First-principles data

Within GGA-PBEsol, PuGa2 [P6/mmm] is found to have a magnetic moment of 5.62 μB per formula unit.
Na3CrPu2Te6 [C2/m] was studied in r2SCAN+rVV10, where its magnetic moment equals 13.00 μB per formula unit.
BaCaTi2O6 [C2/c] was studied in HSE, where its magnetic moment equals 0.00 μB per formula unit.
Within r²SCAN, Hf2NbIn [P4/mmm] is found to have a magnetic moment of 0.00 μB per formula unit.
Within r²SCAN, Mg2HgO3 [P-3m1] is found to have a magnetic moment of 0.00 μB per formula unit.
Within PBEsol+U+SOC, U3O8 [P-62m] (remark: other calculations of this phase find no net moment) is found to have a magnetic moment of 1.14 μB per formula unit.
V5Mn4Rh [P4/mmm] was studied in r²SCAN, where its magnetic moment equals 0.37 μB per formula unit.
Ba2SmCu3O6 [P4/mmm] was studied in r²SCAN (remark: other calculations of this phase find no net moment), where its magnetic moment equals 4.59 μB per formula unit.